crystal & space group & theory & cell volume V (4 atoms) [Å³] & volume per atom [Å³] \\
\hline
I$_2$NaTl & P4/mmm & RPBE & 159.0 & 39.74 \\